Simulation summary

* NiCuAl in Amm2: r²SCAN cell volume 166.0 Å³, number of atoms in the cell 12, volume per atom 13.84 Å³
* CuScSe2 in C2/m: r²SCAN unit-cell volume (Z = 4) 331.8 Å³
* YGa3Al2 in P-3m1: MACE-MPA-0 (machine-learned potential) volume of the unit cell (6 atoms) 114.7 Å³
* ordered Hg0.4Zn0.6S0.6Se0.4 in R3m: PET-MAD-S 1.6 (machine-learned potential) volume of the unit cell (hexagonal axes, 30 atoms) 698.8 Å³, volume per atom 23.29 Å³
* In6P5As in P3m1: GGA-PBEsol cell volume V (Z = 1) 310.0 Å³, volume per atom 25.83 Å³
* MoRu12 in Im-3: GGA-PBEsol unit cell volume (Z = 2) 362.1 Å³
* PNH3Br3 in P-1: r²SCAN+D4 unit cell volume (16 atoms) 320.3 Å³
* NbNBr in P-3m1: DFT-LDA unit-cell volume 201.5 Å³, number of formula units Z 4, volume per atom 16.79 Å³
* Zn3PtSn8 in Pm-3m: optB88-vdW conventional cell volume 302.5 Å³, number of formula units Z 1, volume per atom 25.21 Å³
* SrSc4O6 in Cmcm: r²SCAN cell volume V 530.2 Å³, number of formula units Z 4
* CuIn2 in P-3m1: GGA-PBE volume of the unit cell (3 atoms) 64.35 Å³
* ordered Ga2.5Al2.5C3N in P3m1: MACE-MPA-0 (machine-learned potential) unit-cell volume 215.0 Å³, number of atoms in the cell 18, volume per atom 11.95 Å³
* PtGaAlO5 in P-1: r²SCAN unit cell volume 154.7 Å³, number of formula units Z 2
* K2WO4 in C2/m: vdW-DF3-opt2 volume of the unit cell (28 atoms) 504.8 Å³, volume per atom 18.03 Å³
* Na2O2 in P-62m: HSE unit cell volume 147.6 Å³, number of atoms in the cell 12, volume per atom 12.30 Å³
* Li2FeTe2 in P-4m2: PET-OMat-S (machine-learned potential) (remark: not the ground state) volume of the unit cell (5 atoms) 129.3 Å³, volume per atom 25.86 Å³